Calculated properties

Q: What does HSE06 hybrid DFT give for a randomly mixed alloy of CdSi(As₁₋ₓPₓ)₂ (x = 0.375) (I-42d)?
A: The theoretical E_gap with SO coupling is 1.77 eV.

Task: estimate the r²SCAN+rVV10 result for C7H6HgI2N2 (P21/c).
Answer: formation energy per atom -0.08 eV atom⁻¹

Task: estimate the r²SCAN+rVV10 result for the (01-120) surface plane of ZnIn₄P₄S (R3m) (ZnIn₄P₄S-terminated, with ZnIn₄P₄S beneath).
Answer: averaged surface energy E_surf 0.79 J/m² and half the trace of the mean surface stress tensor (tensile positive) 0.6 N/m

Task: estimate the r²SCAN+SOC result for hole carriers in K₂NaGaAs₂ (Ibam).
Answer: peak τ-scaled power factor σS²/τ at 300 K 9.6 ×10¹⁰ W/(m K² s), peak τ-scaled power factor σS²/τ at 600 K 17 ×10¹⁰ W/(m K² s) and peak τ-scaled power factor σS²/τ at 900 K 23 ×10¹⁰ W/(m K² s)

Task: estimate the r2SCAN meta-GGA result for Y₃HfGa₁₂ (P4/mmm).
Answer: N(EF) with SOC 0.36 per eV per atom

Q: What does LAK give for ZrS (P4/nmm) (+1% uniaxial strain along [100])?
A: The electronic density of states near the Fermi level (within about 0.2 eV) is 0.634 states/eV per atom and the mean Fermi velocity ⟨vF⟩ is 4.719 10⁵ m/s.

Task: estimate the r²SCAN+rVV10 result for HgC₄N₃H₅Cl₂ (P2₁/m).
Answer: phonon cutoff frequency 3533 cm-1, maximum longitudinal phonon frequency at the Gamma point 3533 cm-1, mean vibrational frequency 956 cm-1, Debye temperature θD from the average phonon frequency 1834 K, largest phonon band gap 1494 cm-1 and vibrational zero-point energy 177.8 meV per atom

Q: What does r2SCAN meta-GGA give for Y₃ScS₆ (P2₁/m)?
A: The nearest-neighbour Sc–S distance is 2.54 angstrom and the nearest-neighbour Y–S distance is 2.64 angstrom.

Task: estimate the r2SCAN meta-GGA result for Ca₂PdF₆ (Cmce).
Answer: constant-volume specific heat (Cv, 298 K) 0.643 kJ/(kg K)

Task: estimate the HSE06 hybrid DFT result for the point defect Nb(Mo) in ZrMo₂O₈ (C2/m).
Answer: triple donor level (3+/2+) above Ev 0.65 eV and triple donor level (3+/2+) below Ec 3.78 eV

Task: estimate the r2SCAN meta-GGA result for Ta₃V₂B₆ (Cmmm).
Answer: stiffness matrix element C44 240 GPa, stiffness matrix element C55 278 GPa and stiffness matrix element C66 221 GPa

Task: estimate the r2SCAN meta-GGA result for Sr(PF6)2 (P-4m2).
Answer: ordinary index of refraction no (E ⊥ c) 1.353 and nc 1.351